{"formula": "BaZrN2 (barium zirconium nitride)", "sg": "P4/nmm", "case": "(001) face", "xc": "the study of adsorption in HSE06+D4 (starting from r2SCAN's structures)", "remark": "at this coverage", "energy of adsorption of hydrogen from D4-corrected HSE06 [eV]": -0.15}